DFT results

Within HSE06, orthorhombic LaZn$_{3}$Si [Fmm2, #42] is found to have a cell volume V (20 atoms) of 382.3 Å³.

Within PET-OMat-S (machine-learned potential), Cr3VAl4 [P4/mmm] is found to have a cell volume V (8 atoms) of 112.4 Å³ and a volume per atom of 14.05 Å³.

CsLiMoSe4 [F-43m] was studied in PET-MAD-S 1.6 (machine-learned potential), where its cell volume V (28 atoms) equals 1303 Å³ and its volume per atom equals 46.54 Å³.

tetragonal FeGa$_{2}$Se$_{4}$ [P$\bar{4}$2m, #111] was studied in r²SCAN (remark: not the ground state), where its cell volume V equals 169.7 Å³ and its number of atoms in the cell equals 7.

monoclinic InB$_{2}$N$_{2}$P [Cm, #8] was studied in PET-OMat-S (machine-learned potential), where its cell volume V (Z = 4) equals 373.8 Å³ and its volume per atom equals 15.57 Å³.

hexagonal Ba$_{3}$SrNb$_{2}$O$_{9}$ [P6$_{3}$/mmc, #194] was studied in r²SCAN, where its cell volume V equals 499.2 Å³ and its number of atoms in the cell equals 30.

cubic ZrCo$_{4}$Cu [F$\bar{4}$3m, #216] was studied in r²SCAN, where its cell volume V (24 atoms) equals 305.5 Å³.

Within r²SCAN+SOC, CsKH2S2 [Pm] is found to have a cell volume V of 166.3 Å³ and a number of formula units Z of 1.

Within PBEsol, U2Pt2In [P4/mbm] (remark: not the ground state) is found to have a cell volume V of 211.3 Å³ and a number of formula units Z of 2.

rhombohedral LiAsCl$_{6}$ [R$\bar{3}$, #148] was studied in LDA, where its cell volume V (hexagonal axes, Z = 3) equals 472.3 Å³.

trigonal Co$_{2}$Ni$_{2}$PbGe [P3m1, #156] was studied in PBEsol, where its cell volume V (Z = 1) equals 77.80 Å³.

Within PBEsol, tetragonal In$_{2}$Ga$_{3}$Sb$_{5}$ [I$\bar{4}$m2, #119] is found to have a cell volume V of 618.3 Å³ and a number of formula units Z of 2.